First-principles data

DFT (r2SCAN) predicts that AlIrRuHf (F-43m) has a 1D u<sub>rms</sub>(Hf) at 298 K of 0.051 Å, a 1D u<sub>rms</sub>(Ru) at 298 K of 0.052 Å, a 1D u<sub>rms</sub>(Ir) at 298 K of 0.051 Å and a 1D u<sub>rms</sub>(Al) at 298 K of 0.067 Å.

DFT (r2SCAN) gives ScGe<sub>2</sub> (001) (Cmcm) (ScGe<sub>2</sub>-terminated, with ScGe<sub>2</sub> beneath) an electron work function of 4.21 eV.

rSCAN predicts that ordered Rb<sub>0.5</sub>K<sub>0.5</sub>CuC<sub>2</sub> (P-4m2) (pressure: 2 GPa) has a directionally averaged hole effective mass (harmonic mean) of 4.109 mₑ.

r²SCAN+rVV10 gives Cs2MgU2Te6 (C2/m) a μ_0M_s of 0.10 T and a spin polarisation at the Fermi level of 100 %.